Computed values

Calculations on Sr2MgZn2 [P4/mbm] with r²SCAN yield a field gradient Vzz (Sr) of 2.75 ×10²¹ V/m², a field gradient's asymmetry (Sr) of 0.28, a quadrupole coupling size (Sr) of 20.3 MHz, a highest NQR line (Sr) of 3.36 MHz, a field gradient Vzz (Mg) of 0.82 ×10²¹ V/m² and a field gradient's asymmetry (Mg) of 0.00.